DFT results

r2SCAN+rVV10 gives GaY2Te (Cmcm) a unit cell volume (16 atoms) of 419.2 Å³. PET-OMat-S (machine-learned potential) predicts that Tl4As3 (R-3m) has a unit cell volume (hexagonal axes) of 579.9 Å³, a number of formula units Z of 3 and a volume per atom of 27.61 Å³. DFT-PBE predicts that Ti2TaNi3Ge3 (Amm2) has a unit cell volume (18 atoms) of 254.4 Å³. DFT-PBEsol predicts that PbSi6C3Ge4 (Imm2) has a unit cell volume (Z = 2) of 487.6 Å³ and a volume per atom of 17.41 Å³.